Computed values

Task: estimate the PBEsol result for Ca<sub>2</sub>Ag (space group I4/mmm).
Answer: orientationally averaged ρλ figure of merit 13.84 10⁻¹⁶ Ω m², (ρλ)_ab 13.66 10⁻¹⁶ Ω m², c-axis resistivity–mean free path product 14.21 10⁻¹⁶ Ω m², Poisson's ratio ν<sub>H</sub> in the Hill approximation 0.287, polycrystalline longitudinal sound velocity 3.687 km s⁻¹ and transverse wave speed c<sub>T</sub> in a polycrystalline solid 2.015 km s⁻¹

Task: estimate the PBEsol result for BaAgZn<sub>2</sub> (space group R-3m).
Answer: orientationally averaged ρλ figure of merit 13.11 10⁻¹⁶ Ω m², (ρλ)_ab 11.39 10⁻¹⁶ Ω m², c-axis resistivity–mean free path product 18.79 10⁻¹⁶ Ω m², Poisson's ratio ν<sub>H</sub> in the Hill approximation 0.352, polycrystalline longitudinal sound velocity 3.170 km s⁻¹ and transverse wave speed c<sub>T</sub> in a polycrystalline solid 1.513 km s⁻¹